r²SCAN+rVV10 gives F5Pa [I4/m] a mean net atomic charge of Pa from Bader analysis of 3.30 e and a mean net atomic charge of F from Bader analysis of -0.66 e. r²SCAN+U+rVV10 gives In3TiBr6 [P21/c] a mean net atomic charge of In from Bader analysis of 0.75 e, a mean net atomic charge of Ti from Bader analysis of 1.79 e and a mean net atomic charge of Br from Bader analysis of -0.67 e. r2SCAN meta-GGA predicts that O6Se2Th [P21/c] has a mean net atomic charge of Th from Bader analysis of 2.91 e, a mean net atomic charge of Se from Bader analysis of 2.13 e and a mean net atomic charge of O from Bader analysis of -1.19 e. r2SCAN meta-GGA predicts that ordered Ba0.5Sr0.5F2 [I41/amd] has a mean net atomic charge of Ba from Bader analysis of 1.71 e, a mean net atomic charge of Sr from Bader analysis of 1.73 e and a mean net atomic charge of F from Bader analysis of -0.86 e. r²SCAN+rVV10 gives CoVSe4 [Pmn21] a mean net atomic charge of Co from Bader analysis of 0.47 e, a mean net atomic charge of V from Bader analysis of 1.40 e and a mean net atomic charge of Se from Bader analysis of -0.47 e. r2SCAN meta-GGA predicts that GaIrMo [I4mm] has a mean net atomic charge of Mo from Bader analysis of 0.59 e, a mean net atomic charge of Ir from Bader analysis of -0.88 e and a mean net atomic charge of Ga from Bader analysis of 0.30 e. r²SCAN+rVV10 predicts that TlLuGeSe3 [P21/m] has a mean net atomic charge of Tl from Bader analysis of 0.60 e, a mean net atomic charge of Lu from Bader analysis of 1.90 e, a mean net atomic charge of Ge from Bader analysis of 0.59 e and a mean net atomic charge of Se from Bader analysis of -1.03 e. r2SCAN meta-GGA gives CaRhAs [P-62m] a mean net atomic charge of Ca from Bader analysis of 1.36 e, a mean net atomic charge of Rh from Bader analysis of -0.43 e and a mean net atomic charge of As from Bader analysis of -0.93 e. r2SCAN meta-GGA gives Sr2Au4Zn5 [Fmmm] a mean net atomic charge of Sr from Bader analysis of 1.43 e, a mean net atomic charge of Au from Bader analysis of -0.97 e and a mean net atomic charge of Zn from Bader analysis of 0.21 e. r2SCAN meta-GGA predicts that BaCuF7Ru [Cc] has a mean net atomic charge of Ba from Bader analysis of 1.78 e, a mean net atomic charge of Cu from Bader analysis of 1.37 e, a mean net atomic charge of Ru from Bader analysis of 1.83 e and a mean net atomic charge of F from Bader analysis of -0.71 e. r²SCAN+rVV10 gives Se2SnSr [P21/m] a mean net atomic charge of Sr from Bader analysis of 1.50 e, a mean net atomic charge of Sn from Bader analysis of 0.91 e and a mean net atomic charge of Se from Bader analysis of -1.20 e. r2SCAN meta-GGA gives BaAu9In2 [R-3m] a mean net atomic charge of Ba from Bader analysis of 1.41 e, a mean net atomic charge of Au from Bader analysis of -0.28 e and a mean net atomic charge of In from Bader analysis of 0.57 e. r2SCAN meta-GGA predicts that B3CrV [Cmcm] has a mean net atomic charge of V from Bader analysis of 1.32 e, a mean net atomic charge of Cr from Bader analysis of 0.86 e and a mean net atomic charge of B from Bader analysis of -0.73 e. r2SCAN meta-GGA gives F6KSiTl [P312] a mean net atomic charge of K from Bader analysis of 0.91 e, a mean net atomic charge of Tl from Bader analysis of 0.93 e, a mean net atomic charge of Si from Bader analysis of 3.41 e and a mean net atomic charge of F from Bader analysis of -0.87 e. r2SCAN meta-GGA predicts that CuFeRh6 [P4/mmm] has a mean net atomic charge of Fe from Bader analysis of 0.80 e, a mean net atomic charge of Rh from Bader analysis of -0.18 e and a mean net atomic charge of Cu from Bader analysis of 0.26 e. r2SCAN meta-GGA gives Ag4Al2LaZn [R-3m] a mean net atomic charge of La from Bader analysis of 1.54 e, a mean net atomic charge of Ag from Bader analysis of -0.93 e, a mean net atomic charge of Zn from Bader analysis of 0.31 e and a mean net atomic charge of Al from Bader analysis of 0.94 e.